Computed values

We ran r²SCAN on Zr₆Hf₂KAs₄Te₈ [No. 164] and found that its plasma frequency along a is 3.68 eV, its plasma frequency along b is 3.68 eV, its plasma frequency along c is 0.24 eV and its ratio of the middle to the lowest plasma frequency is 12.3.
When Ta₂LiSe₄ [No. 164] is calculated with r2SCAN+rVV10, the plasma frequency along a is 3.02 eV, the plasma frequency along b is 3.02 eV, the plasma frequency along c is 0.83 eV and the highest plasma frequency of any direction is 3.02 eV.